Na2PtH6 (space group #225), H_i defect by r2SCAN with HSE06 band edges -> trap level Et − Ev (0/1+) 3.15 eV, trap depth Ec − Et (0/1+) 1.46 eV, trap level Et − Ev (1-/0) 3.80 eV, trap depth Ec − Et (1-/0) 0.81 eV
InGeTe3 (space group #162), H_i defect by DD-RSH-CAM -> trap level Et − Ev (1-/1+) 0.95 eV, trap depth Ec − Et (1-/1+) 0.17 eV